Calculations on V8C6Se (Immm) (no spin) with r²SCAN yield a theoretical bandgap energy of 0.0 eV.

With r²SCAN, we obtain for TiTaC2 (P4/mmm) (at 600 K) a frequency ω at which the normalized cumulative κ$_L$ reaches 50% of 104 cm⁻¹ and a frequency ω at which the normalized cumulative κ$_L$ reaches 90% of 284 cm⁻¹.

With r²SCAN, we obtain for InAgPdNi (F-43m) a real permittivity ε′ at 633 nm of -8.8 and an imaginary dielectric function ε$_2$(633 nm) of 18.

Calculations on Ba5Sb3H (I4/mcm) with r²SCAN yield a mean atomic volume of 39 Å^3/atom.